First-principles data

Q: What does AM05 give for WMoTiC3 (P-6)?
A: The unit cell volume is 61.50 Å³ and the number of atoms in the cell is 6.

Q: What does DFT-r2SCAN give for Al3In9P2Sb10 (Cm, No. 8)?
A: The unit cell volume is 1531 Å³ and the number of atoms in the cell is 48.

Task: estimate the r2SCAN-L result for chalcopyrite magnesium germanium diphosphide.
Answer: unit cell volume 351.2 Å³, number of atoms in the cell 16 and volume per atom 21.95 Å³

Q: What does DFT (LDA) give for Cs2PtCl3F3 (Fmm2, No. 42)?
A: The unit cell volume is 820.9 Å³ and the number of formula units Z is 4.

Q: What does DFT-PBEsol give for SiGeO4 (Cmmm, No. 65)?
A: The unit cell volume is 103.5 Å³, the number of atoms in the cell is 12 and the volume per atom is 8.623 Å³.

Task: estimate the r2SCAN+D4 result for TaNbS4 (Pm).
Answer: unit cell volume 119.8 Å³, number of formula units Z 1 and volume per atom 19.96 Å³

Q: What does r2SCAN+rVV10 give for CaGe(PO4)2 (C2/c, No. 15)?
A: The unit cell volume is 545.3 Å³ and the number of formula units Z is 4.

Q: What does DFT-r2SCAN give for NbCoP (P-62m, No. 189)?
A: The unit cell volume is 114.4 Å³ and the number of atoms in the cell is 9.

Task: estimate the MACE-MPA-0 (machine-learned potential) result for MoPdGe (P-62m, No. 189) (remark: doubtful: it relaxed to a cell whose proportions differ from the given one's by over 8%).
Answer: unit cell volume 134.4 Å³, number of formula units Z 3 and volume per atom 14.93 Å³

Q: What does PET-MAD-S 1.6 (machine-learned potential) give for TlGaBi2 (P4/mmm, No. 123)?
A: The unit cell volume (4 atoms) is 117.8 Å³.

Task: estimate the SevenNet-0 (machine-learned potential) result for TiSiC2 (P-4m2).
Answer: unit cell volume 46.87 Å³ and number of atoms in the cell 4

Task: estimate the DFT-r2SCAN result for Y7In3C2 (Cmmm).
Answer: unit cell volume (24 atoms) 582.5 Å³

Q: What does DFT-PBEsol give for RuSnPb (Ima2, No. 46)?
A: The unit cell volume (12 atoms) is 243.0 Å³.

Task: estimate the PW91 result for PtCoO2 (R-3m, No. 166).
Answer: unit cell volume (hexagonal axes) 126.6 Å³ and number of formula units Z 3

Task: estimate the DFT-PBEsol result for YAl3N4 (Pm-3m, No. 221).
Answer: unit cell volume 82.57 Å³ and number of atoms in the cell 8

Q: What does revPBE+D3 give for lawsonite (CaAl2Si2O7(OH)2·H2O) (Cmcm, No. 63)?
A: The unit cell volume is 680.2 Å³ and the number of atoms in the cell is 76.

Q: What does DFT-r2SCAN give for Hg3Bi3Te5Se (Cm, No. 8) (remark: doubtful: the cells may differ in a second way, such as a distortion that only some of them made, so their differences needn't come from the stated change)?
A: The unit cell volume is 762.9 Å³, the number of atoms in the cell is 24 and the volume per atom is 31.79 Å³.

Task: estimate the DFT (LDA) result for YOs2Ge2 (I4/mmm, No. 139).
Answer: unit cell volume (10 atoms) 170.7 Å³

Task: estimate the DFT-r2SCAN result for Pt2CdZn3 (Cmmm, No. 65).
Answer: unit cell volume (12 atoms) 219.7 Å³ and volume per atom 18.31 Å³

Task: estimate the DFT-PBEsol result for BaAl2Ga2 (I4/mmm, No. 139).
Answer: unit cell volume 217.8 Å³ and number of formula units Z 2

Task: estimate the DFT-r2SCAN result for Lu2NiB3C3Bi (R3, No. 146).
Answer: unit cell volume (hexagonal axes, 30 atoms) 436.5 Å³

Task: estimate the r2SCAN+U result for EuCrGeO5 (Pbam, No. 55).
Answer: unit cell volume (32 atoms) 364.5 Å³

Q: What does DFT-r2SCAN give for sulvanite-type copper vanadium telluride?
A: The unit cell volume (8 atoms) is 206.1 Å³ and the volume per atom is 25.76 Å³.

Task: estimate the PBE+D3(BJ) result for AlB3As4 (C2/m, No. 12).
Answer: unit cell volume (Z = 4) 490.8 Å³

Q: What does PET-MAD-S 1.6 (machine-learned potential) give for CdSb4 (P2_1/c, No. 14)?
A: The unit cell volume is 326.8 Å³, the number of atoms in the cell is 10 and the volume per atom is 32.68 Å³.

Q: What does r2SCAN+rVV10 give for germanium(IV) selenide (GeSe2) (Fdd2, No. 43)?
A: The unit cell volume is 2100 Å³ and the number of atoms in the cell is 72.

Task: estimate the DFT-r2SCAN result for La5ScAg4 (P4/mmm, No. 123).
Answer: unit cell volume (Z = 1) 284.9 Å³

Task: estimate the PET-OMAD-S (machine-learned potential) result for PbGeP2 (I-42d).
Answer: unit cell volume (16 atoms) 375.8 Å³

Q: What does DFT-r2SCAN give for MnHf3N4 (I4/mmm, No. 139)?
A: The unit cell volume (Z = 2) is 182.4 Å³.

Task: estimate the DFT-r2SCAN result for Ga4GeSb2Se (I-42m, No. 121).
Answer: unit cell volume (Z = 2) 421.3 Å³ and volume per atom 26.33 Å³

Q: What does DFT-PBEsol give for Ge4S3Se (R-3m, No. 166)?
A: The unit cell volume (hexagonal axes) is 470.8 Å³, the number of atoms in the cell is 24 and the volume per atom is 19.62 Å³.

Task: estimate the Stillinger-Weber (force field) result for Cd3SeTe2 (P31m).
Answer: unit cell volume 381.2 Å³ and number of formula units Z 2